Ba5Pd6 (Cmmm) by DFT-r2SCAN => ε2 at 0.5 eV excluding the intraband (Drude) term 35, ε2 at 0.75 eV excluding the intraband (Drude) term 29, ε2 at 1 eV excluding the intraband (Drude) term 23, ε2 at 1.25 eV excluding the intraband (Drude) term 16, ε2 at 1.5 eV excluding the intraband (Drude) term 14, ε2 at 2 eV excluding the intraband (Drude) term 11
Rb2CuAuBr2Cl4 (I4/mmm) by DFT-HSE06 => calculated bandgap energy 0.58 eV
CaGeO3 wollastonite (P-1) by DFT-r2SCAN => average on-site IFC (Ca) 131 N/m, average on-site IFC (Ge) 603 N/m, average on-site IFC (O) 254 N/m
TiInAgS3 (Cmcm) by DFT-r2SCAN => shear elastic modulus 26.0 GPa, tensile modulus 67.8 GPa, ν 0.30, D_calc 4.70 g/cm³, bulk modulus B 54.2 GPa, universal elastic anisotropy index 0.94
Ge3Si3C2 (Cm) by PET-OMat-S (machine-learned potential) => formation energy from the elements 0.26 eV/atom
Rb2Se5 (P212121) by r²SCAN+rVV10 => calculated bandgap energy 1.08 eV
InMnBiO6 (P-31c) by r²SCAN+U => 11 component of the elastic stiffness tensor in Voigt notation 307 GPa, 12 component of the elastic stiffness tensor in Voigt notation 143 GPa, 13 component of the elastic stiffness tensor in Voigt notation 113 GPa, 33 component of the elastic stiffness tensor in Voigt notation 189 GPa, 44 component of the elastic stiffness tensor in Voigt notation 78.3 GPa, 15 component of the elastic stiffness tensor in Voigt notation 1.0 GPa
ScSiSe3 (R-3), Sb(Se) center, at the defect's most favorable μ limit by r²SCAN+rVV10 with HSE06 band edges (remark: further charges may be stable) => E_form (EF at midgap) 1.91 eV